Calculated properties

InAlN2 (P3m1) by r²SCAN => conventional cell volume (12 atoms) 155.3 Å³, volume per atom 12.94 Å³
LaMnAlO4 (P3) by r2SCAN+U => unit cell volume (35 atoms) 413.0 Å³, volume per atom 11.80 Å³